DFT results

Task: estimate the r²SCAN+U result for Mn23FeO32 (P-1).
Answer: ΔH$_{f}$ -2.0 eV per atom

Task: estimate the HSE06 result for V$_{6}$AlGe (Amm2, no. 38) (remark: doubtful: it includes the strain energy of another functional's geometry).
Answer: ΔH$_{f}$ -0.3 eV per atom

Task: estimate the r²SCAN result for In$_{6}$BiSbTe$_{4}$ (C2/m, no. 12).
Answer: ΔH$_{f}$ -0.3 eV per atom

Task: estimate the r²SCAN+rVV10 result for a random alloy of W0.85V0.15S2 (R3m).
Answer: ΔH$_{f}$ -0.9 eV per atom

Q: What does optB88-vdW give for Ca$_{2}$LaYIr$_{2}$Zn$_{2}$ (C2, no. 5) (remark: doubtful: it includes the strain energy of another functional's geometry)?
A: The ΔH$_{f}$ is -0.5 eV per atom.

Task: estimate the r²SCAN result for Sc$_{8}$O$_{2}$N (P$\bar{3}$m1, no. 164).
Answer: ΔH$_{f}$ -1.5 eV per atom

Task: estimate the r²SCAN result for Pd$_{8}$PtSb$_{2}$ (C2/m, no. 12).
Answer: ΔH$_{f}$ -0.3 eV per atom

Q: What does optB88-vdW give for anatase-type TaNO?
A: The ΔH$_{f}$ is -2.3 eV per atom.

Task: estimate the PET-MAD-S 1.6 (machine-learned potential) result for KCaClBr2 (Cmcm).
Answer: ΔH$_{f}$ -2.4 eV per atom

Task: estimate the GGA-PBEsol result for double perovskite Ca$_{2}$CrSbO$_{6}$.
Answer: ΔH$_{f}$ -2.3 eV per atom

Q: What does r²SCAN give for FeCo$_{6}$Si$_{3}$ (P2$_{1}$/m, no. 11)?
A: The ΔH$_{f}$ is -0.3 eV per atom.

Q: What does r²SCAN give for Zr$_{6}$IrSe$_{2}$ (P$\bar{6}$2m, no. 189)?
A: The ΔH$_{f}$ is -0.9 eV per atom.

Task: estimate the RPA@r²SCAN result for SrSnS$_{2}$ (R$\bar{3}$m, no. 166) (remark: doubtful: it includes the strain energy of another functional's geometry).
Answer: ΔH$_{f}$ -1.5 eV per atom

Task: estimate the r²SCAN result for CaCrZr$_{2}$N$_{4}$ (Cmcm, no. 63).
Answer: ΔH$_{f}$ -1.5 eV per atom

Q: What does HSE06 give for Mg4Ti3O10 (P-1)?
A: The ΔH$_{f}$ is -3.0 eV per atom.

Task: estimate the r²SCAN result for Rb2Li2PuO6 (R-3m).
Answer: ΔH$_{f}$ -2.1 eV per atom

Q: What does r²SCAN+rVV10 give for Ti$_{3}$Te$_{2}$ (I4/mmm, no. 139) (remark: doubtful: it includes the strain energy of another functional's geometry)?
A: The ΔH$_{f}$ is -0.6 eV per atom.

Task: estimate the r²SCAN result for Mg$_{4}$Y$_{6}$AlZn (P2/m, no. 10) (superlattice with a 1 + 1 repeat).
Answer: ΔH$_{f}$ -0.2 eV per atom

Task: estimate the r²SCAN result for BaYZrPdAu (I4/mmm, no. 139).
Answer: ΔH$_{f}$ -0.7 eV per atom

Task: estimate the r²SCAN result for GdLa$_{2}$O$_{4}$Cl (P4/mmm, no. 123).
Answer: ΔH$_{f}$ -3.6 eV per atom

Task: estimate the LDA result for Cd3HgSeTe3 (R3m).
Answer: ΔH$_{f}$ -0.3 eV per atom

Q: What does r²SCAN give for Na9Be3B10O21(BO3) (R3)?
A: The ΔH$_{f}$ is -2.5 eV per atom.

Q: What does LDA give for Cu$_{2}$CdO$_{4}$ (I4$_{1}$/amd, no. 141) (remark: doubtful: it includes the strain energy of another functional's geometry)?
A: The ΔH$_{f}$ is -0.8 eV per atom.

Q: What does r²SCAN+rVV10 give for Sb$_{3}$Se$_{4}$ (C2/m, no. 12)?
A: The ΔH$_{f}$ is -0.2 eV per atom.

Task: estimate the r²SCAN result for Pd5InSi (P4/mmm).
Answer: ΔH$_{f}$ -0.6 eV per atom

Q: What does r²SCAN+rVV10 give for CdGa$_{2}$SnAs$_{4}$ (I$\bar{4}$, no. 82)?
A: The ΔH$_{f}$ is -0.3 eV per atom.

Q: What does r²SCAN give for SrPb$_{4}$Se$_{5}$ (Immm, no. 71)?
A: The ΔH$_{f}$ is -1.0 eV per atom.

Task: estimate the r²SCAN result for Mg$_{3}$CuSi$_{2}$ (Pnma, no. 62).
Answer: ΔH$_{f}$ -0.1 eV per atom

Task: estimate the r²SCAN result for CaNi$_{9}$Si$_{2}$ (I4$_{1}$/amd, no. 141).
Answer: ΔH$_{f}$ -0.4 eV per atom

Q: What does vdW-DF2 give for Sr$_{2}$LuRuO$_{6}$ (P4/mmm, no. 123) (remark: not the ground state; doubtful: it includes the strain energy of another functional's geometry)?
A: The ΔH$_{f}$ is -2.7 eV per atom.

Task: estimate the r²SCAN result for ordered Sn$_{4}$BiAs$_{1.5}$P$_{0.5}$ (Pm, no. 6).
Answer: ΔH$_{f}$ 0.0 eV per atom

Task: estimate the HSE06 result for BAl$_{4}$N$_{2}$P$_{3}$ (I$\bar{4}$m2, no. 119) (remark: doubtful: it includes the strain energy of another functional's geometry).
Answer: ΔH$_{f}$ -0.7 eV per atom